{"formula": "tetragonal Co4Ni3", "sg": "No. 139", "xc": "MACE-MPA-0 (machine-learned potential)", "cell volume V (14 atoms) [Å³]": 153.1}
{"formula": "monoclinic InCdCsBr2Cl4", "sg": "No. 5", "xc": "r²SCAN", "cell volume (18 atoms) [Å³]": 641.1, "volume per atom [Å³]": 35.62}
{"formula": "tetragonal SnNi6Zr", "sg": "No. 123", "xc": "r²SCAN", "volume of the conventional unit cell (8 atoms) [Å³]": 101.4}
{"formula": "orthorhombic Zr2ScKO6", "sg": "No. 25", "xc": "SevenNet-0 (machine-learned potential)", "unit cell volume [Å³]": 147.0, "number of formula units Z": 1, "volume per atom [Å³]": 14.70}
{"formula": "triclinic Sn8Zn8Cu15LiOTe7Se24", "sg": "No. 1", "xc": "HSEsol", "unit cell volume [Å³]": 1518, "number of formula units Z": 1, "volume per atom [Å³]": 23.72}
{"formula": "monoclinic Zr3HfS2Se4Te2", "sg": "No. 8", "xc": "HSE06+D3(BJ)", "unit cell volume [Å³]": 591.3, "number of formula units Z": 2}
{"formula": "In2Ga2STe3", "sg": "P3m1", "xc": "rVV10", "unit cell volume (8 atoms) [Å³]": 255.5, "volume per atom [Å³]": 31.93}
{"formula": "hexagonal MnHfGe", "sg": "No. 189", "xc": "HSE", "conventional cell volume (Z = 3) [Å³]": 154.2}